{"formula": "P6Ru7Zr4", "sg": "Im-3m", "xc": "r2SCAN", "ΔE_hull [meV atom⁻¹]": 40, "cohesive energy (E_coh) [eV atom⁻¹]": 6.14, "DOS at E_F [per eV per atom]": 0.35, "bare Sommerfeld coefficient [mJ/(mol K²)]": 13.9, "crystallographic density D_x [g/cm³]": 8.35}
{"formula": "Au5Sb4", "sg": "I4/m", "xc": "r2SCAN+rVV10", "ΔE_hull [meV atom⁻¹]": 113, "cohesive energy (E_coh) [eV atom⁻¹]": 3.28, "DOS at E_F [per eV per atom]": 0.47, "bare Sommerfeld coefficient [mJ/(mol K²)]": 9.99, "crystallographic density D_x [g/cm³]": 11.24, "energy of formation including the spin-orbit interaction [eV atom⁻¹]": 0.088}
{"formula": "CoSSe2Th4", "sg": "P2/m", "xc": "r2SCAN+rVV10", "ΔE_hull [meV atom⁻¹]": 9, "cohesive energy (E_coh) [eV atom⁻¹]": 6.33, "DOS at E_F [per eV per atom]": 0.61, "bare Sommerfeld coefficient [mJ/(mol K²)]": 11.44, "crystallographic density D_x [g/cm³]": 9.72, "energy of formation including the spin-orbit interaction [eV atom⁻¹]": -1.469}
{"formula": "NaSr2C6S2", "sg": "P3m1", "xc": "a learned potential, harmonic, on a structure that the potential relaxed and DFT didn't", "edge ratio ν_high/ν_low of the lowest-lying vibrational band gap predicted by an ML potential (1 for a gapless spectrum)": 1, "E_ZP (ML potential) [meV atom⁻¹]": 101.9, "MLIP vibrational entropy S_vib at 298 K [J/(mol K)]": 205}
{"formula": "ZrTiSeTe3", "sg": "Pm", "xc": "PBEsol+DMFT", "Sommerfeld coefficient γ [mJ/(mol K²)]": 4.512}
{"formula": "sanguite (Cl3CuK)", "xc": "r2SCAN+rVV10", "C_v(50 K) [J/(mol K)]": 47.0, "C_v(100 K) [J/(mol K)]": 85.0, "C_v(200 K) [J/(mol K)]": 110.5, "C_v(298 K) [J/(mol K)]": 118.0, "C_v(600 K) [J/(mol K)]": 123.0, "C_v(1000 K) [J/(mol K)]": 124.0}
{"formula": "RuNi2Al3", "sg": "P-3m1", "xc": "PBEsol+DMFT", "Sommerfeld coefficient γ [mJ/(mol K²)]": 8.076}
{"formula": "OTi6", "sg": "P-31c", "case": "under biaxial strain of +2% in the (0001) plane, other dimensions fixed", "xc": "PBEsol+DMFT", "Sommerfeld coefficient γ [mJ/(mol K²)]": 13.650}
{"formula": "ZrTi4Se8", "sg": "R-3m", "xc": "r2SCAN", "ΔE_hull [meV atom⁻¹]": 33, "cohesive energy (E_coh) [eV atom⁻¹]": 4.81, "DOS at E_F [per eV per atom]": 0.49, "bare Sommerfeld coefficient [mJ/(mol K²)]": 14.9, "crystallographic density D_x [g/cm³]": 5.34}
{"formula": "Ba5Mg", "sg": "Cmmm", "xc": "r2SCAN", "ΔE_hull [meV atom⁻¹]": 42, "cohesive energy (E_coh) [eV atom⁻¹]": 1.96, "DOS at E_F [per eV per atom]": 0.84, "bare Sommerfeld coefficient [mJ/(mol K²)]": 11.94, "crystallographic density D_x [g/cm³]": 3.50}
{"formula": "Ag5Ca6Ge", "sg": "Cmmm", "xc": "r2SCAN", "ΔE_hull [meV atom⁻¹]": 42, "cohesive energy (E_coh) [eV atom⁻¹]": 2.92, "DOS at E_F [per eV per atom]": 0.53, "bare Sommerfeld coefficient [mJ/(mol K²)]": 15.0, "crystallographic density D_x [g/cm³]": 4.77}
{"formula": "IrO4Ru", "sg": "Cmmm", "case": "uniaxially strained by +3% along [010], zero transverse strain", "xc": "PBEsol+DMFT", "Sommerfeld coefficient γ [mJ/(mol K²)]": 12.936}
{"formula": "amorphous 58.7Ta2O5-41.3ZrO2 (mol%)", "xc": "r2SCAN+rVV10", "remark": "a learned potential made the glass", "vibrational entropy S_vib at 300 K [k_B per atom]": 2.39, "ZPE [meV atom⁻¹]": 71.1}
{"formula": "Co8MoTi2W", "sg": "P3m1", "xc": "PBEsol+DMFT", "Sommerfeld coefficient γ [mJ/(mol K²)]": 86.88}
{"formula": "SbSe3Sn", "sg": "P21/m", "xc": "r2SCAN+rVV10", "lattice vibrational entropy at 50 K [J/(mol K)]": 38.5, "lattice vibrational entropy at 100 K [J/(mol K)]": 97.0, "lattice vibrational entropy at 200 K [J/(mol K)]": 174.0, "lattice vibrational entropy at 298 K [J/(mol K)]": 222.0, "lattice vibrational entropy at 600 K [J/(mol K)]": 308.0, "lattice vibrational entropy at 1000 K [J/(mol K)]": 371.5}
{"formula": "Ba2BiNbO6", "sg": "Cmc21", "xc": "a learned potential, harmonic, on a structure that the potential relaxed and DFT didn't", "edge ratio ν_high/ν_low of the lowest-lying vibrational band gap predicted by an ML potential (1 for a gapless spectrum)": 1.08, "E_ZP (ML potential) [meV atom⁻¹]": 52.9, "MLIP vibrational entropy S_vib at 298 K [J/(mol K)]": 280}
{"formula": "Mg2TiZn6", "sg": "P6/mmm", "xc": "r2SCAN", "ΔE_hull [meV atom⁻¹]": 57, "cohesive energy (E_coh) [eV atom⁻¹]": 2.03, "DOS at E_F [per eV per atom]": 0.32, "bare Sommerfeld coefficient [mJ/(mol K²)]": 6.75, "crystallographic density D_x [g/cm³]": 5.70}
{"formula": "Cu2Ir3Ru", "sg": "P4mm", "case": "cell parameters taken from Ir3NiCu2", "xc": "PBEsol+DMFT", "Sommerfeld coefficient γ [mJ/(mol K²)]": 10.080}
{"formula": "GaPt4V5", "sg": "P4/mmm", "xc": "r2SCAN", "ΔE_hull [meV atom⁻¹]": 39, "cohesive energy (E_coh) [eV atom⁻¹]": 5.48, "DOS at E_F [per eV per atom]": 0.59, "bare Sommerfeld coefficient [mJ/(mol K²)]": 14.0, "crystallographic density D_x [g/cm³]": 12.88, "energy of formation including the spin-orbit interaction [eV atom⁻¹]": -0.583}
{"formula": "NbS4W", "sg": "P2/m", "xc": "PBEsol+DMFT", "Sommerfeld coefficient γ [mJ/(mol K²)]": 8.736}
{"formula": "CoMn3", "sg": "I4/mmm", "xc": "PBEsol+DMFT", "Sommerfeld coefficient γ [mJ/(mol K²)]": 26.928}
{"formula": "NiY2Zn16", "sg": "R3m", "xc": "r2SCAN+DMFT at 600 K with a fixed double counting", "percentage of magnetic-ion-derived states at the poorer edge of the DMFT gap E_g, reported as 0 if E_g is zero or set by a wide band [%]": 0.00, "electronic heat capacity coefficient by DMFT [mJ/(mol K²)]": 15}
{"formula": "CN2Nb4Ta2", "sg": "C2", "xc": "PBEsol+DMFT", "Sommerfeld coefficient γ [mJ/(mol K²)]": 7.200}
{"formula": "hexagonal K3Bi", "sg": "P63/mmc", "experiment": "standard entropy 198 J/(mol K) (298 K)", "xc": "PBEsol", "S_298.15 [J/(mol K)]": 215.08}